DFT results

## V6MoRu [P4/mmm]
r2SCAN results
unit-cell parameter a: 4.231 Å
length of lattice vector c: 6.008 Å

## Y6As5 [C2/m]
r²SCAN+rVV10 results
R at λ = 450 nm: 35 %
R at λ = 550 nm: 38 %
R at λ = 633 nm: 35 %
R at λ = 650 nm: 35 %

## La3GaSi [P21/m]
r2SCAN results
plasma energy: 1.58 eV
root mean square (RMS) electron velocity on the Fermi surface: 2.38 ×10⁵ m/s
λ × ρ0: 51.4 ×10⁻¹⁶ Ω m²
minimum plasma frequency: 1.23 eV
maximum Drude plasma frequency: 1.92 eV
best-axis ρλ: 37.2 ×10⁻¹⁶ Ω m²

## CaMn2O5 [Pmmn]
BEEF-vdW results
remark: not the ground state; doubtful: it includes the strain energy of another functional's geometry
formation energy from the elements: -1.99 eV/atom

## Zn2BeS3 [P-4m2]
HSE06 results
calculated E_gap: 3.78 eV

## CaF2-type CoSi2
r2SCAN results
bulk elastic modulus: 198 GPa
measured: CoSi2 (Fm-3m): bulk modulus = 158 GPa (298 K, 660 A film on Si(100), from fitted C11 and C12, Brillouin scattering)

## ZrAsSe [Immm]
r2SCAN results
electronic density of states at the Fermi level N(EF): 0.13 per eV per atom

## HfSn deposited on InAlP2(110)
r2SCAN results
interfacial energy per unit area (γ_int): 0.07 J/m²

## Au(001) in contact with matlockite-structured LaOBr(001)
r²SCAN+rVV10 results
remark: this method failed a lab check: a work of adhesion's change between two substrates
work of interfacial separation per unit area: 0.43 J/m²
adhesion work (no more than twice the surface energy of the metal): 0.43 J/m²
wetting angle θ: 134 degrees

## Cs2Te2 [Pbam], Te-site O (O_Te), under the most favorable growth conditions for the defect
r²SCAN+rVV10 with HSE06 band edges results
remark: further charges may be stable
formation energy at the VBM for charge state +1: 1.15 eV
formation energy at the VBM for charge state 0: 1.43 eV

## CaFe2(P2O7)2 [P-1]
r²SCAN+U results
Curie temperature: 31 K
molecular-field ordering temperature: 47 K
Weiss temperature θW: -57 K
magnon bandwidth W: 5.4 meV

## film of cubic PtAl(110) on orthorhombic TlF3(101)
r²SCAN+rVV10 results
shortest film–substrate distance: 1.67 Å
interfacial dipole energy: -1.95 eV

## chalcopyrite CuAlTe2, interstitial H atom (H_i)
r²SCAN+rVV10, against HSE06's band edges results
donor ionization energy: 1.73 eV
acceptor ionization energy: 0.53 eV
depth of the defect's deepest level from the nearer band edge: 0.53 eV
E_f(H_i⁺, EF = E_VBM): 1.35 eV

## Pr2CuFeO6 [P2_1/c]
r²SCAN+U results
bulk elastic modulus: 170 GPa

## Ag6SbAsS6 [R3], holes
r²SCAN+SOC results
S at carrier concentration 1e+18 cm⁻³ and T = 300 K: 428 μV/K
S at carrier concentration 1e+19 cm⁻³ and T = 300 K: 235 μV/K
S at carrier concentration 1e+20 cm⁻³ and T = 300 K: 81 μV/K
S at carrier concentration 1e+21 cm⁻³ and T = 300 K: 20 μV/K

## K4AuHCl2 [P2/m]
r²SCAN+SOC results
energy separation of the spin-split valence bands: 0.00 meV
valence-band spin-splitting coefficient α: 0.00 eV Å
spin splitting of the conduction band: 0.00 meV
conduction band spin splitting parameter αc: 0.00 eV Å

## Pd4Cu3Al2 (219) [I4/mmm]
r2SCAN results
E_vac − EF: 4.54 eV

## film of tetragonal MnF2(110) on rutile CoF2(110)
r²SCAN+rVV10 results
interface separation energy: 1.56 J/m²
shortest film–substrate distance: 2.00 Å
interfacial dipole energy: -0.0174 eV

## (NH4)2Zn2P6O18·8H2O [P-1]
r²SCAN+rVV10 results
calculated direct-gap volume deformation potential aV: -3.38 eV
modulus of hydrostatic compression: 38.9 GPa

## La4AuIn [P2_1/m]
r2SCAN results
Fermi-level DOS including spin-orbit effects: 1.00 per eV per atom

## MgInAlF6 [P312]
r2SCAN results
remark: signs depend on the cell's orientation
piezoelectric coefficient d14: 2.6 pC/N
piezoelectric coefficient d22: -5.2 pC/N

## CuNiSe2 [P-3m1]
r2SCAN results
bulk elastic modulus: 98 GPa

## Ag4Au2Bi [Cmcm], start: r²SCAN
G0W0 from r²SCAN results
hot-electron lifetime at 2 eV (G0W0): 10.0 fs
inelastic mean free path (IMFP) of 2 eV electrons from G₀W₀: 8.7 nm
G0W0 hole lifetime at 2 eV: 11.5 fs
hole λ_inel (2 eV, G₀W₀): 6.5 nm
inelastic mean free path (IMFP) of 5 eV electrons from G₀W₀: 2.4 nm

## BaAg2 [Cmmm]
HSE06 results
formation energy from the elements: -0.28 eV/atom